Calculated properties

- lanthanum rhodium indium germanide La<sub>2</sub>Rh<sub>4</sub>InGe<sub>3</sub> [P-4m2]: DFT-r2SCAN states at the Fermi level per eV per atom of its element (Ge 4p) 0.48